Calculated properties

Compound  Space group  Theory  Remark  Formation energy per atom [eV/atom]
Rh1 Sn1 U1  P-62m  HSE06 hybrid DFT  doubtful: it includes the strain energy of another functional's geometry  -1.00